Computed values

DFT-r2SCAN predicts that Ba5InGa5 (space group P-6m2) has a L* of 75, a CIELAB a* of 2, a b* of 0.00 and a C* (CIELAB color) of 2.
r2SCAN+rVV10 gives Ce4 Pb1 S8 (space group C2/m, no. 12) a V/N of 29.9 Å³/atom.
DFT-HSE06 gives Ac1 Bi1 O6 Sn1 (space group P-31c, no. 163) a computed smallest valence-to-conduction band separation at the same k-point of 3.48 eV, a computed E_g (with SOC) of 3.38 eV and a computed minimum direct band gap with spin-orbit coupling of 3.38 eV.
r2SCAN with HSE06 band edges predicts that the point defect N_O in lutetium orthoniobate (space group P2/c, no. 13) (on the 4g position, fractional coordinates 0.26, 0.44, 0.98) (remark: further charges may be stable) has a number of unpaired spins in charge state +3 of 0.00, a number of unpaired spins in charge state +2 of 1 and a number of unpaired spins in charge state -1 of 0.00.
r2SCAN+U gives clinopyroxene NaMnGe2O6 a bulk modulus K of 93 GPa.
r2SCAN+SOC gives N2 Ta1 W1 (space group Cmc21, no. 36) a V/N of 10.5 Å³/atom.
DFT-PBEsol predicts that Ba2AgCuTe2F2 (space group P-4m2) has a formation enthalpy of -1.96 eV per atom.
r2SCAN with HSE06 band edges predicts that the point defect S_i in Be1 Hg1 S2 (space group Pna21, no. 33) (in the growth limit that most favours this defect) has a ΔE_f(q = +2) with the Fermi energy at the VBM of 0.53 eV, a ΔE_f(q = +1) with the Fermi energy at the VBM of 1.30 eV, a ΔE_f(q = 0) with the Fermi energy at the VBM of 2.10 eV and a ΔE_f(q = -2) with the Fermi energy at the VBM of 7.30 eV.
DFT-r2SCAN predicts that Cu1 Si2 Zr1 (space group I4/mmm, no. 139) has an Im ε_inter at ħω = 3 eV of 17 and an Im ε_inter at ħω = 5 eV of 11.
N12 gives Ti3NbC2 (space group R-3m) a computed bandgap energy of 0.00 eV.
DFT-r2SCAN predicts that Ir2NbGa (space group I4/mmm) has an Ir 5d partial density of states at the Fermi level per eV per Ir atom of 0.19, a Nb 4d partial density of states at the Fermi level per eV per Nb atom of 0.41, a Ga 4s partial density of states at the Fermi level per eV per Ga atom of 0.005 and a Ga 4p partial density of states at the Fermi level per eV per Ga atom of 0.089.
r2SCAN+U predicts that Y2MnF8 (space group C2/m) has an average spin moment per Mn atom including induced moments of 5 μB.